DFT results

PET-OMat-S (machine-learned potential) predicts that IrCo7Si4 (space group Pmm2) has a volume of the conventional unit cell (Z = 1) of 135.2 Å³ and a volume per atom of 11.26 Å³.
PBEsol gives TaTi₂W₃ (space group P3m1) a volume of the conventional unit cell of 95.87 Å³, a number of atoms in the cell of 6 and a volume per atom of 15.98 Å³.
N12 predicts that Li2MgPbSe3S (space group P1) has a volume of the conventional unit cell (Z = 1) of 200.6 Å³.
PBEsol gives cubic perovskite BaFeO₃ a volume of the conventional unit cell of 59.52 Å³ and a number of atoms in the cell of 5.
PBEsol gives Al₂In₂N₃P (space group C2) a volume of the conventional unit cell of 235.4 Å³, a number of atoms in the cell of 16 and a volume per atom of 14.71 Å³.
HSE06 predicts that GeIr (space group F4̄3m) has a volume of the conventional unit cell (Z = 4) of 163.9 Å³.
r²SCAN+rVV10 predicts that C₇H₈O₂S₂ (space group P2₁/c) has a volume of the conventional unit cell of 741.0 Å³ and a number of formula units Z of 4.
r²SCAN gives TaW3Nb2 (space group Cmm2) a volume of the conventional unit cell (Z = 2) of 202.3 Å³.
r²SCAN gives Mg3Cd2BeS3Te3 (space group Cm) a volume of the conventional unit cell of 641.9 Å³, a number of formula units Z of 2 and a volume per atom of 26.75 Å³.
HSE06 gives potassium fluorohafnate (space group P3̄m1) a volume of the conventional unit cell (9 atoms) of 148.8 Å³ and a volume per atom of 16.53 Å³.
PBEsol gives Ge₄Ni₃Zr₂ (space group Cmce) a volume of the conventional unit cell (36 atoms) of 519.8 Å³.
r²SCAN predicts that BNdPt₃ (space group P4mm) has a volume of the conventional unit cell (Z = 1) of 82.10 Å³.
MACE-MPA-0 (machine-learned potential) gives CaC2-type lutetium dicarbide a volume of the conventional unit cell of 75.97 Å³ and a number of atoms in the cell of 6.
r²SCAN gives C₂Hf₃S₂Zr (space group P3̄m1) a volume of the conventional unit cell of 239.3 Å³ and a number of formula units Z of 2.
rev-vdW-DF2 gives Mo₃ReS₅Te₃ (space group P3m1) a volume of the conventional unit cell (Z = 1) of 240.4 Å³.
HSE06 predicts that Ba₃MoO₆ (space group P2₁/c) has a volume of the conventional unit cell (20 atoms) of 334.8 Å³.